{"compound": "RbTlB2Br8", "space_group": "R-3", "method": "r²SCAN+rVV10", "per-atom electron population of the occupied Br(4p) states": 5.2, "bromine 4p band centre (filled states only, valence band top at zero) [eV]": -1.62}
{"compound": "CaGa4Se7", "space_group": "Pmn2_1", "method": "r²SCAN+rVV10", "hole effective mass along c [m0]": 0.83, "b-axis hole effective mass [m0]": 1.6, "a-axis hole effective mass [m0]": 5.3}